Crystal & Symmetry & Functional & Total magnetic moment [μB/formula unit] \\
\hline
cubic K1 Se2 Y1 & Fd-3m & DFT-r2SCAN & 0.00 \\
monoclinic Br2 H6 Mn1 N2 & C2/m & r2SCAN+rVV10 & 0.00 \\